{"formula": "copper silver aluminum selenide (CuAgAl2Se4)", "sg": "Pc, #7", "case": "2/2 superlattice", "xc": "PET-MAD-S 1.6 (machine-learned potential)", "formation energy [eV per atom]": -0.74}
{"formula": "barium platinum carbide (Ba3PtC2)", "sg": "R-3, #148", "xc": "DFT-HSE06", "formation energy [eV per atom]": -0.20}
{"formula": "NbS2Br2", "sg": "P-1, #2", "xc": "r2SCAN+D4", "formation energy [eV per atom]": -1.02}
{"formula": "alpha-MoB2", "sg": "P6/mmm, #191", "xc": "DFT-PBEsol", "formation energy [eV per atom]": -0.34, "experimental value": "formation enthalpy = -96.2 kJ/mol (hexagonal, 298 K)"}
{"formula": "Ba6Bi2AsN", "sg": "Fm-3m", "xc": "r2SCAN+rVV10", "formation energy [eV per atom]": -1.04}
{"formula": "Nb2MoRu", "sg": "P4/mmm", "xc": "DFT-PBE", "formation energy [eV per atom]": -0.23}
{"formula": "rubidium thallium lead fluoride (RbTlPb2F6)", "sg": "Amm2, #38", "xc": "DFT-r2SCAN", "formation energy [eV per atom]": -2.46}
{"formula": "intermetallic NbCo2Al", "sg": "P4/mmm, #123", "xc": "DFT-PBEsol", "formation energy [eV per atom]": -0.38}
{"formula": "sodium calcium lanthanum telluride (NaCaLaTe3)", "sg": "Imm2, #44", "xc": "DFT-r2SCAN", "formation energy [eV per atom]": -1.75}
{"formula": "intermetallic ErPdSn2", "sg": "Cmcm, #63", "xc": "DFT-PBE", "formation energy [eV per atom]": -0.65}
{"formula": "Ti2B2N", "sg": "R-3m", "xc": "DFT-r2SCAN", "formation energy [eV per atom]": -1.37}
{"formula": "hafnium cobalt silicide (HfCo2Si2)", "sg": "I4/mmm, #139", "xc": "DFT (LDA)", "formation energy [eV per atom]": -0.86}